First-principles data

compound  symmetry  case  method  remark  result
La2SiO4(CO3)  P-1  at 300 K  r2SCAN meta-GGA  -  50% thermal conductivity accumulation frequency at 100 nm grain size 68 cm^-1; 90% thermal conductivity accumulation frequency at 100 nm grain size 278 cm^-1
Sr3MoO6  R-3  at 600 K  r2SCAN meta-GGA  -  phononic part of the thermal conductivity for heat flow along the crystallographic a axis 2.9 W/m·K; lattice thermal conductivity along [010] 2.9 W/m·K; κL,c 2.4 W/m·K
Mg2Rh3Te  P-3m1  (10-10) face, terminated by half a layer of RhTe over MgRh  r2SCAN meta-GGA  -  E_surf 1.07 J m-2
ordered Hg0.5Cd0.5Te  P-4m2  substitutional fluorine impurity at the tellurium site (FTe), in the growth that favours it most  r2SCAN+rVV10 with HSE06 band edges  further charges may be stable  defect formation energy at the valence band maximum (q = +1) 0.67 eV; defect formation energy at the valence band maximum (q = -1) 2.03 eV